Computed values

Pd3Pb4 in R-3m
functional: SCAN
density of states N(E) averaged over approximately EF ± 0.2 eV: 0.415 states/eV per atom

ReSSe in C2/m
functional: optPBE-vdW
density of states N(E) averaged over approximately EF ± 0.2 eV: 0.784 states/eV per atom
shear modulus (VRH average): 27.25 GPa
Young's modulus (Voigt–Reuss–Hill average): 66.43 GPa
ν_VRH: 0.219

La2NiCu in Amm2
functional: WC
density of states N(E) averaged over approximately EF ± 0.2 eV: 0.980 states/eV per atom
⟨vF⟩: 2.875 10⁵ m/s

V₂Pt₃ in Immm
functional: LDA
density of states N(E) averaged over approximately EF ± 0.2 eV: 0.842 states/eV per atom

CoAl₈ in I4/mmm
functional: r2SCAN
density of states N(E) averaged over approximately EF ± 0.2 eV: 0.517 states/eV per atom

TaPd in P4/nmm, +3% biaxial strain in the (001) plane
functional: LDA+SOC
density of states N(E) averaged over approximately EF ± 0.2 eV: 0.650 states/eV per atom
⟨vF⟩: 3.894 10⁵ m/s

Fe₃Co₄Pd₃ in P3m1
functional: r2SCAN
density of states N(E) averaged over approximately EF ± 0.2 eV: 0.689 states/eV per atom
spin polarization ratio near the Fermi energy: -62.24 %
largest atomic spin magnetic moment: 3.036 μB

Sc₄Ag₂CuAl in R3̄m
functional: HSE03
density of states N(E) averaged over approximately EF ± 0.2 eV: 0.649 states/eV per atom
ν_VRH: 0.294
isotropic aggregate VP: 5.144 km s⁻¹
transverse elastic wave velocity in the polycrystal: 2.776 km s⁻¹
Debye temperature from elastic wave velocities: 342.9 K

ordered SiSe₁.₅S₀.₅ in Fmm2
functional: HSE06
density of states N(E) averaged over approximately EF ± 0.2 eV: 0.108 states/eV per atom

WZr₂S₃Se₃ in P3m1
functional: rVV10
density of states N(E) averaged over approximately EF ± 0.2 eV: 0.257 states/eV per atom
shear modulus (VRH average): 26.04 GPa
Young's modulus (Voigt–Reuss–Hill average): 64.16 GPa
c11: 120.9 GPa
c12: 26.61 GPa
c13: 12.96 GPa

Ti₂W in I4/mmm
functional: r2SCAN
density of states N(E) averaged over approximately EF ± 0.2 eV: 1.595 states/eV per atom
⟨vF⟩: 2.772 10⁵ m/s
shear modulus (VRH average): 40.27 GPa
Young's modulus (Voigt–Reuss–Hill average): 110.6 GPa
c11: 239.4 GPa
c12: 115.0 GPa

Sr₃ZnIn in Cmcm
functional: vdW-DF
density of states N(E) averaged over approximately EF ± 0.2 eV: 0.617 states/eV per atom

Zr4Zn3Al in P4/mmm, (110) surface, 6.5 Å film
functional: optPBE-vdW
density of states N(E) averaged over approximately EF ± 0.2 eV: 1.118 states/eV per atom

UNi2In in Fm-3m, +3.6% biaxial strain in the (001) plane
functional: PBEsol
density of states N(E) averaged over approximately EF ± 0.2 eV: 1.602 states/eV per atom
⟨vF⟩: 1.671 10⁵ m/s
energy relative to the unstrained structure: 31.88 meV per atom
avg. in-plane stress (+ = tension): 8.488 GPa

Y₂MnNi₄P₃ in P4̄m2
functional: r2SCAN
density of states N(E) averaged over approximately EF ± 0.2 eV: 0.506 states/eV per atom
spin polarization ratio near the Fermi energy: 8.31 %
largest atomic spin magnetic moment: 3.654 μB

HfPbSe₃Te in P3m1
functional: vdW-DF3-opt1
density of states N(E) averaged over approximately EF ± 0.2 eV: 0.234 states/eV per atom